Computed values

The (100) surface of ZnB3O4(OH)3 in P21/c (ending in O over BH, from the bulk band edges) was studied in HSE06, where its surface EA equals 2.0 eV.
Within HSE06, the (010) surface of BaFeF4 in Cmc21 (ending in F over F and Ba, from the bulk band edges) is found to have a surface EA of 1.4 eV.